{"compound": "tetragonal AlVRh₂", "space_group": "I4/mmm", "method": "r²SCAN", "number of 4d electrons per rhodium atom in filled states": 8.4, "centre of gravity of the occupied Rh 4d states with respect to the Fermi energy [eV]": -3.29, "number of 3d electrons per vanadium atom in filled states": 3.7, "centre of gravity of the occupied V 3d states with respect to the Fermi energy [eV]": -2.32, "number of 3p electrons per aluminum atom in filled states": 2.3, "centre of gravity of the occupied Al 3p states with respect to the Fermi energy [eV]": -3.86}
{"compound": "monoclinic Ir₄GeSi₃", "space_group": "Pm", "method": "r²SCAN", "number of 5d electrons per iridium atom in filled states": 8.1, "centre of gravity of the occupied Ir 5d states with respect to the Fermi energy [eV]": -3.27, "number of 4s electrons per germanium atom in filled states": 1.4, "centre of gravity of the occupied Ge 4s states with respect to the Fermi energy [eV]": -9.54, "number of 4p electrons per germanium atom in filled states": 2.7, "centre of gravity of the occupied Ge 4p states with respect to the Fermi energy [eV]": -4.48}
{"compound": "monoclinic PtNi₃V", "space_group": "Cm", "method": "r²SCAN", "number of 3d electrons per vanadium atom in filled states": 3.9, "centre of gravity of the occupied V 3d states with respect to the Fermi energy [eV]": -2.38, "number of 3d electrons per nickel atom in filled states": 8.8, "centre of gravity of the occupied Ni 3d states with respect to the Fermi energy [eV]": -2.04, "number of 5d electrons per platinum atom in filled states": 8.9, "centre of gravity of the occupied Pt 5d states with respect to the Fermi energy [eV]": -4.32}
{"compound": "rhombohedral FrBiS₂O₈", "space_group": "R3̄", "method": "r²SCAN", "number of 2p electrons per oxygen atom in filled states": 4.9, "band center ε_2p − E_VBM of occupied O states [eV]": -2.90}